DFT results

InGaAl2O6 [Cm]
functional: MACE-MPA-0 (machine-learned potential)
cell volume: 222.7 Å³
number of atoms in the cell: 20

Sr3ZrHfTiO9 [Amm2]
functional: DFT (r2SCAN)
cell volume: 401.9 Å³
number of formula units Z: 2

Mg2BeS2Te [Cmc2_1]
functional: DFT (r2SCAN)
cell volume (Z = 4): 542.4 Å³

LiPrSb2 [P4/nmm]
functional: r2SCAN+rVV10
cell volume (8 atoms): 207.1 Å³

CaRh2Ge2 [I4/mmm]
functional: r2SCAN-L
cell volume: 181.1 Å³
number of formula units Z: 2

SrLa2Au3Te3 [P-62m]
functional: DFT (PBE)
cell volume: 267.3 Å³
number of atoms in the cell: 9

CaFeAs2 [P2_1/m]
functional: DFT (PBEsol)
cell volume: 148.2 Å³
number of atoms in the cell: 8

NaInSeS [R3m]
functional: DFT (r2SCAN)
cell volume (hexagonal axes, 12 atoms): 269.0 Å³

wurtzite BeS [P63mc]
functional: DFT (r2SCAN)
cell volume (4 atoms): 57.96 Å³
volume per atom: 14.49 Å³

SrGaAlTe4 [P4/nbm]
functional: PBEsol+D3
cell volume: 438.5 Å³
number of atoms in the cell: 14
volume per atom: 31.32 Å³

BaSr2CaSe4 [Cmmm]
functional: PET-OMAD-S (machine-learned potential)
cell volume: 478.3 Å³
number of formula units Z: 2

NaAg3O2 [Ibam]
functional: hybrid DFT (HSE06)
cell volume (Z = 4): 391.0 Å³
volume per atom: 16.29 Å³